Q: What does PET-MAD, harmonic (on a structure that the potential relaxed and DFT didn't) give for SrIn6Pb2 (space group P4/mmm) (element: Sr)?
A: The lowest optical phonon at Γ (negative if imaginary) by a learned potential is -20 cm⁻¹, the highest phonon at Γ without the LO shift by a learned potential is 167 cm⁻¹, the lowest phonon among the waves that double the cell (negative if imaginary) by a learned potential is -22 cm⁻¹, the most imaginary phonon (negative, or 0 if there is none) by a learned potential is -22 cm⁻¹ and the top of the phonon spectrum by a learned potential is 175 cm⁻¹.

Q: What does PET-MAD, harmonic (on a structure that the potential relaxed and DFT didn't) give for monoclinic N4 Nb2 Y1 (space group No. 12)?
A: The lowest optical phonon at Γ (negative if imaginary) by a learned potential is 109 cm⁻¹, the highest phonon at Γ without the LO shift by a learned potential is 708 cm⁻¹, the lowest phonon among the waves that double the cell (negative if imaginary) by a learned potential is 51 cm⁻¹, the most imaginary phonon (negative, or 0 if there is none) by a learned potential is 0 cm⁻¹, the top of the phonon spectrum by a learned potential is 708 cm⁻¹ and the mean phonon frequency by a learned potential is 341 cm⁻¹.